Simulation summary

According to r²SCAN, cubic TiVMo2 in F-43m, #216 has an unscreened plasma energy of the conduction electrons of 4.47 eV, a first (lowest) plasmon energy of 10.66 eV, a solar absorptance at zero transmittance of 36 %, a luminous transmittance of a 10 nm thick film of 16 % and an absorptive part ε_2 of the interband dielectric function averaged from 800 to 2500 nm of 58. According to r²SCAN+rVV10, P-6m2 NbN(10-10) on P-6m2 TaN(10-10) has a shortest nearest-neighbor distance across the interface of 2.22 Å. At the r²SCAN+rVV10 level, amorphous Si69Al13Mg10B8 oxynitride with 7% N (remark: a learned potential made the glass) shows a volumetric mass density of 2.436 g/cm³, a modulus of elasticity of 82.612 GPa, an avg. CN of cations of 4.005, an avg. bond length of 1.686 Å and a formation energy per atom (E_form) of -2.804 eV atom⁻¹. At the r²SCAN level, Sc5Mg2Pt2Ag in P4/mbm shows a bulk resistivity times mean free path along the axis where the product is largest of 34.9 ×10⁻¹⁶ Ω m². At the HSE06 + SOC level, p-type conduction in monoclinic Ga4SnO8 in C2/m, #12 shows a Seebeck coefficient α for a doping density of 1e+18/cm³ at room temperature of 721 uV/K, a Seebeck coefficient α for a doping density of 1e+19/cm³ at room temperature of 523 uV/K, a Seebeck coefficient α for a doping density of 1e+20/cm³ at room temperature of 325 uV/K and a Seebeck coefficient α for a doping density of 1e+21/cm³ at room temperature of 131 uV/K. At the HSE06+D3 level, the point defect V_Se^{0} (site 2 of 3) in trigonal ordered GaSe0.375S0.625 in P3m1, #156 (48-atom host supercell) shows a calculated maximum bandgap in the neighbourhood of the Fermi energy of 1.274 eV and a calculated E_LUMO − E_HOMO of 1.274 eV. At the GGA-PBEsol level, hexagonal Ta3B2S in P63/mmc, #194 shows a lowest optical phonon frequency at Γ (imaginary shown as negative) of 60.58 cm⁻¹, an ab-plane electron-phonon resistivity at room temperature of 22.21 μΩ cm, a c-axis ρ_e-ph at room temperature of 24.92 μΩ cm, an EPC constant λ of 0.483 and an electron mean free path at room temperature of 6.955 nm. According to r²SCAN+rVV10, InZr2S4 in P2/m (remark: metallic, and in good metals electrons carry most of the heat) has an electronic thermal conductivity at room temperature from the Wiedemann–Franz law (PBEsol) of 8.6 W/m-K, a B/G ratio of 1.89, a longitudinal sound velocity of 4.03 km s⁻¹, a transverse sound velocity of 2.25 km s⁻¹, a mean sound velocity v_m of 2.50 km s⁻¹, a Debye temperature of 254 K and a glass limit of κ_lat of 0.55 W/m-K. According to r²SCAN + SOC, hexagonal Zr6MnTe2 in P-62m, #189 has a μ₀M_spin of 0.14 T. According to r²SCAN, tetragonal Sr5Cd4In in P4/mmm, #123 has a CIE 1976 lightness of 82, an a* value of -2, a colour coordinate b* of 1 and a chroma (C*_ab) of 3. According to r²SCAN, monoclinic TiMo5 in C2/m, #12 has an orbital-resolved DOS at E_F for Ti 3d (eV⁻¹ per Ti atom) of 0.63 and an orbital-resolved DOS at E_F for Mo 4d (eV⁻¹ per Mo atom) of 0.40. According to r²SCAN+rVV10 shifted to the HSE06 gap, C13H9ClN4OS in P-1 has a photon energy hν at the 1 per micron onset of direct absorption of 3.79 eV, a calculated absorption onset energy minus bandgap of 0.29 eV, a photon energy hν at the 10 per micron onset of direct absorption of 3.82 eV, a direct optical absorption coefficient α at λ = 589 nm of 0.00 per μm and an ideal solar conversion efficiency of a 0.5 micron thick PV cell without phonon-assisted absorption of 0.6 %. At the r²SCAN level, orthorhombic ZrTi2Ge in Cmcm, #63 shows a spectral reflectance R(λ) at 450 nm of 48 %, a spectral reflectance R(λ) at 550 nm of 49 %, a spectral reflectance R(λ) at 633 nm of 52 % and a spectral reflectance R(λ) at 650 nm of 53 %. According to r²SCAN, cubic CePuAl4 in F-43m, #216 has an aluminum electric field gradient (V_zz) of 1.27 ×10²¹ V/m², an EFG asymmetry parameter η at the Al site of 0.09, an absolute value of eQV_zz/h at the aluminum nucleus of 4.49 MHz and a highest Al NQR frequency of 1.34 MHz. At the r²SCAN + SOC level, holes in TaAs2 in C2/m (remark: The undoped crystal's own electrons and holes change the coefficient by 10 μV/K or more up to 10²⁰ per cm³ at 300 K, up to 10²⁰ at 600 K and up to 10²¹ at 900 K, and the second set's often at heavier doping and lower temperature too. Those values, of which some even have their sign reversed, hang on the overlap, and on giving electrons and holes the same relaxation time. r2SCAN can close a real gap. HSE06 gives these bands no gap) shows a (PF/τ)_max (300 K) of 5.5 ×10¹⁰ W/(m K² s), a (PF/τ)_max (600 K) of 15 ×10¹⁰ W/(m K² s) and a (PF/τ)_max (900 K) of 23 ×10¹⁰ W/(m K² s). At the r²SCAN level, the (001) tetragonal CaNiZnSi2 surface in I-4m2, #119 (terminated by a half-occupied layer of Ca, with Si beneath) shows a direction-averaged surface stress (tensile positive) of 0.0 N/m. According to r²SCAN, tetragonal Ba2FeScAsO3 in P4/nmm, #129 has a Bader volume averaged over Ba sites of 24.1 Å3, a Bader volume averaged over Fe sites of 13.9 Å3, a Bader volume averaged over Sc sites of 9.1 Å3, a Bader volume averaged over As sites of 28.4 Å3 and a Bader volume averaged over O sites of 15.1 Å3. At the r²SCAN level, skutterudite iridium triarsenide shows an elastic stiffness C11 of 285 GPa, an elastic stiffness C12 of 72.8 GPa and an elastic stiffness C44 of 91.9 GPa. At the HSE level, hexagonal Ta4Fe3 in P6/mmm, #191 shows a calculated VBM–CBM gap of 0.00 eV. At the r²SCAN shifted to the HSE06 gap + SOC level, orthorhombic K3BiP2S8 in P212121, #19 shows a calculated absorption onset energy minus bandgap of 0.29 eV, a photon energy hν at the 10 per micron onset of direct absorption of 3.03 eV, a direct optical absorption coefficient α at λ = 589 nm of 0.00 per μm and an ideal solar conversion efficiency of a 0.5 micron thick PV cell without phonon-assisted absorption of 9.6 %. At the r²SCAN level, tetragonal CuIn3As2S2 in P-4m2, #115 shows a cell volume per atom of 24.7 Å³ per atom. According to r²SCAN + SOC, tetragonal MnPd4Au4 in I4/mmm, #139 has an orbital moment per Pd atom (M ∥ c) of 0.004 Bohr magnetons, an orbital moment per Au atom (M ∥ c) of 0.008 Bohr magnetons, an orbital moment μ_L of Pd for spins parallel to the a axis of 0.003 Bohr magnetons and an orbital moment μ_L of Au for spins parallel to the a axis of 0.008 Bohr magnetons. According to HSE, monoclinic PtS2Cl8 in P21/c, #14 has a calculated lowest direct bandgap of 3.01 eV, a calculated band gap with SOC of 2.98 eV and a calculated SOC-corrected minimum direct gap of 3.01 eV. At the r²SCAN level, orthorhombic AgMg2InSe4 in Pmn21, #31 shows a shear modulus μ of 15 GPa and a modulus of elasticity of 41 GPa. At the GGA-PBEsol level, hexagonal LaPdSi in P-6m2, #187 shows a (ρλ)_avg over directions of 12.98 10⁻¹⁶ Ω m², an in-plane ρλ product of 10.34 10⁻¹⁶ Ω m², a ρ × λ parallel to the c axis of 26.55 10⁻¹⁶ Ω m², a VRH Poisson's ratio of 0.388, a longitudinal acoustic velocity (polycrystalline average) of 4.319 km s⁻¹ and a polycrystalline transverse sound velocity of 1.847 km s⁻¹. At the r²SCAN level, cubic NbRhSn in F-43m, #216 shows a Fröhlich α (electrons) of 0.148, an electron polaron stabilization energy of 4.8 meV, an e⁻ polaron eff. mass of 0.24 m₀, a Fröhlich coupling constant α for holes of 0.206, an E_bind of the hole polaron of 6.7 meV and a hole-polaron mass m_pol of 0.46 m₀. At the r²SCAN+rVV10 level, a (101)-oriented surface of orthorhombic tin sesquiselenide (Sn2Se3) in Pnma, #62 (Sn-terminated, with a half-occupied layer of Se and Se beneath, from the bulk band edges) shows a surface EA of 4.44 eV. According to PET-OMat-S (machine-learned potential), tetragonal ordered NiIn0.25Al0.75 in P4/mmm, #123 has a cell volume per atom of 12.9 Å³ per atom. According to r²SCAN+rVV10, monoclinic K2CdZn2Te4 in C2/m, #12 has a zinc electric field gradient (V_zz) of -2.58 ×10²¹ V/m², an EFG asymmetry parameter η at the Zn site of 0.40, an absolute value of eQV_zz/h at the zinc nucleus of 7.62 MHz and a highest Zn NQR frequency of 2.22 MHz. At the HSE level, cubic Y6SnGeC2 in Fm-3m, #225 shows a lowest optical phonon frequency at Γ (imaginary shown as negative) of 49.68 cm⁻¹. According to HSE, the (F_O + V_Ge) complex in rutile germanium dioxide (remark: the host may rearrange around F_O–v_Ge(0); F_O–v_Ge can rearrange into a lower defect) has a (0/2−) transition level above the valence band of 1.48 eV and a (0/2−) transition level below the conduction band of 2.26 eV. According to r²SCAN+SOC, tetragonal Rh2CuSn in P4/mmm, #123 has an E_f of -0.27 eV atom⁻¹.